weberite-type Sm3TaO7 (space group C222_1, No. 20) / r²SCAN / vibrational entropy at 50 K 21 J/(mol K) / vibrational entropy at 100 K 70 J/(mol K) / vibrational entropy at 200 K 168 J/(mol K) / vibrational entropy at 298 K 249 J/(mol K) / vibrational entropy at 600 K 417 J/(mol K) / vibrational entropy at 1000 K 552 J/(mol K)
orthorhombic barium titanium arsenide Ba2TiAs3 (space group Cmcm, No. 63) / r2SCAN+rVV10 / energy above hull (E_hull) 0.0 meV per atom / E_coh 4.35 eV atom⁻¹ / Fermi-level density of states 0.28 per eV per atom / unrenormalized Sommerfeld coefficient γ0 3.96 mJ/(mol K²) / crystal density 5.36 g cm⁻³
monoclinic RuSbAs (space group P2_1/c, No. 14) / r²SCAN / minimum optical phonon frequency ω_min at the Γ point (imaginary modes negative) 72.66 1/cm / linear CTE α_avg (300 K) 7.702 ppm/K / Grüneisen parameter at 300 K 1.442 / constant-pressure heat capacity at 300 K 72.96 J/(mol K) / entropy at 298.15 K 103.95 J/(mol K)
trigonal scandium indium iridium oxide ScInIrO6 (space group P-31c, No. 163) / r²SCAN / isochoric molar heat capacity at 50 K 24.3 J/(mol K) / isochoric molar heat capacity at 100 K 64.8 J/(mol K) / isochoric molar heat capacity at 200 K 131.4 J/(mol K) / isochoric molar heat capacity at 298 K 169.2 J/(mol K) / isochoric molar heat capacity at 600 K 207.0 J/(mol K) / isochoric molar heat capacity at 1000 K 217.8 J/(mol K)